DFT results

With r²SCAN+rVV10, we obtain for amorphous In0.82Si0.18O1.59 (remark: a learned potential made the glass) a κ_min (Cahill-Pohl, 300 K) of 0.87 W/mK, a κ_min (Cahill-Pohl, high-T limit) of 0.97 W/mK, a longitudinal speed of sound of 4.92 km/s and a transverse speed of sound of 2.38 km/s.
Calculations on amorphous Hf61Ba39 oxynitride with 44% N with r²SCAN+rVV10 (remark: a learned potential made the glass) yield a κ_min (Cahill-Pohl, 300 K) of 0.61 W/mK, a κ_min (Cahill-Pohl, high-T limit) of 0.64 W/mK, a longitudinal speed of sound of 3.80 km/s and a transverse speed of sound of 1.94 km/s.
With r²SCAN+rVV10, we obtain for amorphous Ge23In6Sb22Se49 (remark: a learned potential made the glass; its conductivities tend to be high) a κ_min (Cahill-Pohl, 300 K) of 0.33 W/mK, a κ_min (Cahill-Pohl, high-T limit) of 0.33 W/mK, a longitudinal speed of sound of 2.65 km/s and a transverse speed of sound of 1.47 km/s.
With r²SCAN+rVV10, we obtain for amorphous Sn0.6Zn0.33Al0.07O1.635 (remark: a learned potential made the glass) a κ_min (Cahill-Pohl, 300 K) of 0.99 W/mK, a κ_min (Cahill-Pohl, high-T limit) of 1.1 W/mK, a longitudinal speed of sound of 5.35 km/s and a transverse speed of sound of 2.71 km/s.